Simulation summary

Tb0.75Lu0.25VO4 (I41/amd, no. 141), substitutionally disordered alloy
functional: HSE06
remark: 4f levels left out
computed gap bowing: 0.02 eV